Simulation summary

[r²SCAN+rVV10] HfRa2Se2S2 (I4/mmm): m_e* in the ab plane = 0.20 m₀
[r²SCAN+rVV10 shifted to the HSE06 gap] beta-thorium tetrachloride: refractive index for 589 nm light polarised normal to the c axis = 1.95, refractive index along the c axis at 589 nm = 1.92
[r²SCAN] (111)-oriented Al12AuY4 surface (Im-3m): work function φ = 4.28 eV
[HSE06 + spin-orbit coupling] ZnTiN2 (I-42d), electrons: S at carrier concentration 1e+18 cm⁻³ and T = 300 K = -443 uV/K, S at carrier concentration 1e+19 cm⁻³ and T = 300 K = -250 uV/K, S at carrier concentration 1e+20 cm⁻³ and T = 300 K = -89 uV/K, S at carrier concentration 1e+21 cm⁻³ and T = 300 K = -21 uV/K